Computed values

Crystal, Space group, Functional, Result
La4O4(Se2)(SeO3), P-1, r²SCAN, shear modulus μ 33 GPa; E 86 GPa
Zr4Rh2N, Fd-3m, r²SCAN, shear modulus μ 66.0 GPa; E 176 GPa; Poisson's ratio 0.33; D_calc 8.16 g/cm^3; modulus of hydrostatic compression 176 GPa; AU 0.14
Co3NbO8, Cc, r2SCAN+U, shear modulus μ 69.5 GPa; E 179 GPa; Poisson's ratio 0.29; D_calc 5.29 g/cm^3; modulus of hydrostatic compression 140 GPa; AU 0.17
LaYCu2O4, P-3m1, r²SCAN, shear modulus μ 29.0 GPa; E 80.3 GPa; Poisson's ratio 0.38; D_calc 5.20 g/cm^3; modulus of hydrostatic compression 114 GPa; AU 3.5
MgAlSbTe, Pmn2_1, r2SCAN+rVV10, shear modulus μ 20 GPa; E 53 GPa
ZrInSb, P4/nmm, r2SCAN+rVV10, shear modulus μ 38.4 GPa; E 95.0 GPa; Poisson's ratio 0.24; D_calc 7.43 g/cm^3; modulus of hydrostatic compression 59.5 GPa; AU 1.7
Co10SnB3, Fm-3m, r²SCAN, shear modulus μ 82 GPa
HfTiB4, P6/mmm, r²SCAN, shear modulus μ 259 GPa; E 582 GPa
Tl2PdAs4Se6S2, P-1, r2SCAN+rVV10, shear modulus μ 10.7 GPa; E 28 GPa
CrVS3, R-3, r²SCAN, shear modulus μ 60.4 GPa; E 150 GPa; Poisson's ratio 0.24; D_calc 3.88 g/cm^3; modulus of hydrostatic compression 95.6 GPa; AU 0.45
Ti2AuIn, I4/mmm, GGA-PBEsol, shear modulus μ 46 GPa; E 123 GPa
Sr4PdIn3, Pmm2, r²SCAN, shear modulus μ 14.8 GPa; E 38.1 GPa; Poisson's ratio 0.29; D_calc 4.89 g/cm^3; modulus of hydrostatic compression 28.9 GPa; AU 0.71
Hf4Mn2In5, P2/m, r²SCAN, shear modulus μ 55.3 GPa; E 138 GPa; Poisson's ratio 0.25; D_calc 10.2 g/cm^3; modulus of hydrostatic compression 91.0 GPa; AU 0.49
MgNiIn4, I4/mcm, r²SCAN, shear modulus μ 24.4 GPa; E 64.8 GPa; Poisson's ratio 0.33; D_calc 7.08 g/cm^3; modulus of hydrostatic compression 62.9 GPa; AU 0.07
Sr2YMoO6, P21/c, r2SCAN+U, shear modulus μ 69.2 GPa; E 179 GPa; Poisson's ratio 0.29; D_calc 5.44 g/cm^3; modulus of hydrostatic compression 144 GPa; AU 0.21
Sc2CO, R-3m, r²SCAN, shear modulus μ 128 GPa; E 308 GPa; Poisson's ratio 0.20; D_calc 4.09 g/cm^3; modulus of hydrostatic compression 173 GPa; AU 0.11